First-principles data

| Crystal | Symmetry | Functional | Result |
|---|---|---|---|
| NbRu₂Mg | Fm-3m, cubic | DFT-LDA | volume of the conventional unit cell 232.3 Å³; number of atoms in the cell 16 |
| MnZnTe₂ | R-3m, rhombohedral | MACE-MPA-0 (machine-learned potential) | unit-cell volume (hexagonal axes, Z = 3) 290.8 Å³ |
| Al3InP2As2 | Fmm2 | DFT (PBE) | unit cell volume 749.2 Å³; number of atoms in the cell 32 |
| MgSc₂O | R-3m, rhombohedral | DFT-LDA | unit cell volume (hexagonal axes, Z = 3) 195.8 Å³; volume per atom 16.31 Å³ |
| Cs2Pb2O3 | Cmcm | r²SCAN+rVV10 | cell volume V (28 atoms) 735.0 Å³ |
| AgCuHgSnTe4 | I-4 | SevenNet-0 (machine-learned potential) | unit cell volume 527.7 Å³; number of atoms in the cell 16 |
| ThNi₂Si₂ | I4/mmm, tetragonal | DFT (PBE) | unit-cell volume 159.8 Å³; number of formula units Z 2 |
| CaLa₂Ir | R3m, rhombohedral | AM05 | unit cell volume (hexagonal axes) 431.6 Å³; number of formula units Z 3; volume per atom 35.96 Å³ |
| NiCu3 | R-3m | DFT (PBEsol) | unit cell volume (hexagonal axes) 264.5 Å³; number of formula units Z 6; volume per atom 11.02 Å³ |
| V₈Ni | I4/mmm, tetragonal | r²SCAN+rVV10 | unit cell volume 230.0 Å³; number of formula units Z 2 |
| In₄SnBi₄ | I4/m, tetragonal | r²SCAN+rVV10 | unit cell volume 516.6 Å³; number of atoms in the cell 18 |
| CoNi₄Si₁₀ | R-3m, rhombohedral | MACE-MPA-0 (machine-learned potential) | cell volume (hexagonal axes, 45 atoms) 600.3 Å³ |
| ZrSiC₂ | Pm, monoclinic | DFT (PBE) | cell volume 253.9 Å³; number of formula units Z 5; volume per atom 12.69 Å³ |
| SrCN₂ | Pnma, orthorhombic | r²SCAN+rVV10 | conventional cell volume 805.4 Å³; number of formula units Z 12 |
| Th2OsSi3 | P6/mmm | r2SCAN meta-GGA | cell volume V 247.9 Å³; number of atoms in the cell 12 |
| Sc₂RuAg₃ | P4/mmm, tetragonal | r2SCAN meta-GGA | unit cell volume 106.9 Å³; number of atoms in the cell 6 |
| Ag | Fm-3m | DFT (PBEsol) | cell volume (4 atoms) 66.56 Å³ |
| Mg₄Zn₂CoNiF₁₆ | P-1, triclinic | r2SCAN meta-GGA | unit cell volume 266.0 Å³; number of atoms in the cell 24 |
| WMoS₂Te₂ | P-6m2, hexagonal | PBE+D3(BJ) | unit cell volume 122.6 Å³; number of formula units Z 1 |
| RhPt₅ | P4/mmm, tetragonal | r²SCAN+D3(BJ)-ATM+SOC | unit cell volume (6 atoms) 89.71 Å³ |
| LaSi6 | P4/nbm | MACE-MPA-0 (machine-learned potential) | conventional cell volume 254.9 Å³; number of formula units Z 2 |
| HfNbO4 | I41/a | MACE-MPA-0 (machine-learned potential) | unit cell volume (24 atoms) 268.5 Å³ |
| wurtzite BAs | - | GFN1-xTB (tight binding) | conventional cell volume 52.26 Å³; number of formula units Z 2 |
| Pt₃AuSi₆ | R-3m, rhombohedral | BEEF-vdW | unit cell volume (hexagonal axes, Z = 3) 508.9 Å³; volume per atom 16.96 Å³ |